{"formula": "TaMnNi", "sg": "Imma", "xc": "DFT-r2SCAN", "magnetic moment [μB per atom]": 0.00}
{"formula": "lithium yttrium oxide Li8YO6", "sg": "R-3", "xc": "DFT-r2SCAN", "magnetic moment [μB per atom]": 0.07}
{"formula": "Th2Fe17 intermetallic", "sg": "R-3m", "xc": "DFT-r2SCAN", "magnetic moment [μB per atom]": 2.23, "observed": "saturation moment per atom = 1.57 μB (Th2Zn17 type, 0 K)"}
{"formula": "Ru4CoAl5 intermetallic", "sg": "P4/mmm", "case": "(110) slab, 4.2-Å-thick slab", "xc": "r²SCAN+rVV10", "magnetic moment [μB per atom]": 0.41}
{"formula": "Ni3(BO3)2", "sg": "Pnnm", "xc": "r²SCAN+D3", "remark": "D3 may have made this false; in its own antiferromagnetic order", "magnetic moment [μB per atom]": 0.00}
{"formula": "tungsten molybdenum manganese boride W2MoMn3B4", "sg": "Amm2", "xc": "DFT-r2SCAN", "magnetic moment [μB per atom]": 0.00}
{"formula": "epsilon-Co3N", "case": "-0.75% uniaxial strain parallel to [0001]", "xc": "DFT-HSE06", "magnetic moment [μB per atom]": 1.51}
{"formula": "barium lanthanum ruthenium sulfide Ba2LaRuS6", "sg": "Fm-3m", "xc": "HISS", "remark": "not the ground state", "magnetic moment [μB per atom]": 0.30}
{"formula": "calcium oxide Ca4O3", "sg": "Pmm2", "xc": "DFT-r2SCAN", "remark": "the magnetic order is undecided", "magnetic moment [μB per atom]": 0.05}
{"formula": "zirconium molybdenum nitride ZrMoN2", "sg": "Pnma", "xc": "DFT-HSE06", "magnetic moment [μB per atom]": 0.00}
{"formula": "gallium titanium nitride GaTi3N4", "sg": "Pm", "xc": "DFT-r2SCAN", "magnetic moment [μB per atom]": 0.00}
{"formula": "MnAu5Ag2 intermetallic", "sg": "I4/mmm", "xc": "WC", "magnetic moment [μB per atom]": 0.54}
{"formula": "Ag2OF2", "sg": "C2/m", "xc": "DFT-r2SCAN", "magnetic moment [μB per atom]": 0.00}
{"formula": "zinc vanadium oxide ZnVO3", "sg": "P-1", "case": "(001) slab, 10.0-Å-thick slab", "xc": "vdW-DF-C09", "magnetic moment [μB per atom]": 0.20}
{"formula": "CaCeEuYBi2Au2O12", "sg": "P1", "xc": "DFT-r2SCAN", "remark": "the magnetic order is undecided", "magnetic moment [μB per atom]": 0.30}
{"formula": "CaRh2Si2", "sg": "I4/mmm", "xc": "DFT-r2SCAN", "magnetic moment [μB per atom]": 0.00}